Li2SrSnTe4 (I-42m, No. 121) by BLYP (remark: doubtful: it relaxed to a cell whose proportions differ from the given one's by over 8%) → cell volume V (Z = 2) 575.5 Å³, volume per atom 35.97 Å³
Zn3SnSi2O9 (C2, No. 5) by SevenNet-0+D3(BJ) (machine-learned potential) → cell volume V 428.8 Å³, number of atoms in the cell 30
Ba3GeS4 (P4/mmm) by DFT-HSE06 → cell volume V 240.8 Å³, number of formula units Z 1, volume per atom 30.10 Å³
NbVB (Fmmm) by DFT-PBE → cell volume V 293.8 Å³, number of atoms in the cell 24